Calculated properties

According to r2SCAN, MgRh₂Zn₈ (space group C2/m) has a unit cell volume (22 atoms) of 322.3 Å³.

At the PBEsol level, Ga₇Al₃ (space group C2/m) shows a unit cell volume of 342.0 Å³ and a number of atoms in the cell of 20.

At the HSE06 level, LaAuS₂ (space group Pmma) shows a unit cell volume (8 atoms) of 203.6 Å³.

According to r2SCAN, YCrGe3 (space group P63/mmc) has a unit cell volume (Z = 2) of 184.8 Å³.

At the r2SCAN level, Mn₆Fe₂Co (space group Amm2) shows a unit cell volume (Z = 4) of 464.4 Å³.

According to HSE06, TiRh2 (space group Cmmm) has a unit cell volume (12 atoms) of 168.7 Å³.

At the r²SCAN+D3 level, olivine Cd₂GeO₄ shows a unit cell volume (Z = 4) of 380.8 Å³.

At the HSE06 level, Tl2Hf3O7 (space group P21/m) shows a unit cell volume (Z = 2) of 418.1 Å³ and a volume per atom of 17.42 Å³.